{"formula": "AlInO3", "sg": "Cm", "xc": "DFT (LDA)", "unit cell volume (Z = 4) [Å³]": 222.5, "volume per atom [Å³]": 11.12}
{"formula": "Ca5Si2N6", "sg": "C2/c", "xc": "DFT (r2SCAN)", "cell volume V (52 atoms) [Å³]": 737.4}
{"formula": "Pb4SSeTe2", "sg": "C2/m", "xc": "DFT (PBE)", "volume of the conventional unit cell [Å³]": 507.7, "number of formula units Z": 2}
{"formula": "L12 PbPt3", "sg": "Pm-3m", "xc": "DFT (r2SCAN)", "volume of the unit cell (4 atoms) [Å³]": 68.60}
{"formula": "ZnPt2Y3", "sg": "P4/mmm", "xc": "MACE-MPA-0 (machine-learned potential)", "cell volume [Å³]": 131.0, "number of formula units Z": 1, "volume per atom [Å³]": 21.83}
{"formula": "BiCu3S4", "sg": "I-42m", "xc": "DFT (PBEsol)", "volume of the unit cell (Z = 2) [Å³]": 314.5, "volume per atom [Å³]": 19.66}
{"formula": "Ca2Ge4AsP3", "sg": "Pm", "xc": "rVV10", "unit cell volume [Å³]": 224.1, "number of formula units Z": 1}
{"formula": "PbSnMg2PAs3", "sg": "P1", "xc": "DFT (r2SCAN)", "cell volume (8 atoms) [Å³]": 221.8}